First-principles data

orthorhombic Ba₃Nb₂O₇ (Cmmm, orthorhombic) by r2SCAN+rVV10 → N(EF) 0.24 per eV per atom
Cu2AlSe3 (Cc) by DFT-r2SCAN → N(EF) 0.52 per eV per atom
Heusler HoAg₂In by DFT-r2SCAN → N(EF) 0.33 per eV per atom
orthorhombic Fe₂Pd₆Ga (Fmmm, orthorhombic) by DFT-r2SCAN → N(EF) 0.49 per eV per atom
orthorhombic Ba₄AuTe₃ (Pmmm, orthorhombic) by r2SCAN+rVV10 → N(EF) 0.46 per eV per atom
monoclinic LaY₄Se₅ (C2/m, monoclinic) by DFT-r2SCAN → N(EF) 0.49 per eV per atom
trigonal CoCu₃Ga₆ (P3m1, trigonal) by DFT-r2SCAN → N(EF) 0.22 per eV per atom
monoclinic Mg₃Pt₂Zn₂ (C2/m, monoclinic) by DFT-r2SCAN → N(EF) 0.30 per eV per atom
YHfNi2Al4 (Amm2) by DFT-r2SCAN → N(EF) 0.26 per eV per atom
monoclinic Sc₂Zr₃Ru₂ (C2/m, monoclinic) by DFT-r2SCAN → N(EF) 0.97 per eV per atom
orthorhombic Mg₈RuIn₂ (Immm, orthorhombic) by DFT-r2SCAN → N(EF) 0.40 per eV per atom
orthorhombic La₂Ir (Pnma, orthorhombic) by DFT-r2SCAN → N(EF) 0.83 per eV per atom
orthorhombic BaAg₃In₂ (Cmcm, orthorhombic) by DFT-r2SCAN → N(EF) 0.51 per eV per atom
UCo2P2 (P4/nmm) by DFT-r2SCAN → N(EF) 0.43 per eV per atom
cubic Ra₂YIrO₆ (Fm3̄m, cubic) by DFT-r2SCAN → N(EF) 0.30 per eV per atom
orthorhombic Fe₂RhPt₃ (Cmmm, orthorhombic) by DFT-r2SCAN → N(EF) 0.76 per eV per atom
monoclinic Ni₅RuRh₄ (C2/m, monoclinic) by DFT-r2SCAN → N(EF) 1.00 per eV per atom
orthorhombic TiCrCo (Amm2, orthorhombic) by DFT-r2SCAN → N(EF) 0.88 per eV per atom
tetragonal SmPt₂Ge₂ (P4/nmm, tetragonal) by DFT-r2SCAN → N(EF) 0.49 per eV per atom
HfFe2Pd8 (C2/m) by DFT-r2SCAN → N(EF) 0.55 per eV per atom
tetragonal CoNi (I4₁/amd, tetragonal) by DFT-r2SCAN → N(EF) 0.76 per eV per atom
orthorhombic ScFe₂B₆ (Immm, orthorhombic) by DFT-r2SCAN → N(EF) 0.27 per eV per atom
orthorhombic Fe₆AlSi₅ (Immm, orthorhombic) by DFT-r2SCAN → N(EF) 0.13 per eV per atom
rhombohedral Zr₄NbNi₅Sn₅ (R3m, rhombohedral) by DFT-r2SCAN → N(EF) 0.28 per eV per atom
monoclinic La₃Rh₄Al₂ (C2/m, monoclinic) by DFT-r2SCAN → N(EF) 0.53 per eV per atom
Hf2Pd (I4/mmm) by DFT-r2SCAN → N(EF) 0.58 per eV per atom
cubic ZrNiCu₄ (F4̄3m, cubic) by DFT-r2SCAN → N(EF) 0.31 per eV per atom
Zr2Ga (I4/mcm) by DFT-r2SCAN → N(EF) 0.85 per eV per atom
orthorhombic Y₂Al₃Ge (Pmm2, orthorhombic) by DFT-r2SCAN → N(EF) 0.35 per eV per atom
tetragonal SrGeN (P4/nmm, tetragonal) by DFT-r2SCAN → N(EF) 0.20 per eV per atom
Co5Ge7 (I4mm) by DFT-r2SCAN → N(EF) 0.30 per eV per atom
tetragonal SnSbO₄ (I4₁md, tetragonal) by DFT-r2SCAN → N(EF) 0.10 per eV per atom